Calculated properties

With Boltzmann equation in r2SCAN, we obtain for Y4NiMn3O12 [P-1] (remark: without scattering by electrons or spins) a ratio of the best direction's lattice thermal conductivity to the worst's at 300 K by the Boltzmann equation in r2SCAN of 1.13, a lattice thermal conductivity in its worst direction at 300 K by the Boltzmann equation in r2SCAN of 5.57 W/(m K) and a mean lattice thermal conductivity in r2SCAN at 300 K of 5.99 W/(m K). With Boltzmann equation in r2SCAN, we obtain for stannite CZGSe (remark: without scattering by electrons) a ratio of the best direction's lattice thermal conductivity to the worst's at 300 K by the Boltzmann equation in r2SCAN of 1.15, a lattice thermal conductivity in its worst direction at 300 K by the Boltzmann equation in r2SCAN of 6.33 W/(m K) and a mean lattice thermal conductivity at 300 K by the Boltzmann equation in r2SCAN of 6.96 W/(m K). In the lab, Cu2ZnGeSe4 (phase not stated) shows a thermal conductivity of 3.21 W/(m K) (300 K). Calculations on monoclinic CrP2O7 [No. 4] with Boltzmann equation in r2SCAN (remark: without scattering by spins) yield a ratio of the best direction's lattice thermal conductivity to the worst's at 300 K by the Boltzmann equation in r2SCAN of 1.88, a lattice thermal conductivity in its worst direction at 300 K by the Boltzmann equation in r2SCAN of 3.22 W/(m K) and a mean lattice thermal conductivity in r2SCAN at 300 K of 4.2 W/(m K). Calculations on ScAl7N8 [Cm] with Boltzmann equation in r2SCAN yield a ratio of the best direction's lattice thermal conductivity to the worst's at 300 K by the Boltzmann equation in r2SCAN of 1.07, a lattice thermal conductivity in its worst direction at 300 K by the Boltzmann equation in r2SCAN of 98.10 W/(m K), a mean width of the phonons, as a share of their frequency, at 300 K by the Boltzmann equation in r2SCAN of 0.25 %, a mean lattice thermal conductivity at 300 K by the Boltzmann equation in r2SCAN of 102.53 W/(m K) and a mean lattice thermal conductivity in r2SCAN at 300 K in grains of 20 nm of 17.1 W/(m K). Calculations on orthorhombic Cu2CdSnTe2Se2 [No. 42] with Boltzmann equation in r2SCAN+rVV10 (remark: without scattering by electrons) yield a ratio of the best direction's lattice thermal conductivity to the worst's at 300 K by the Boltzmann equation in r2SCAN of 1.29, a lattice thermal conductivity in its worst direction at 300 K by the Boltzmann equation in r2SCAN of 3.46 W/(m K) and a mean lattice thermal conductivity in r2SCAN with dispersion forces at 300 K of 4.02 W/(m K).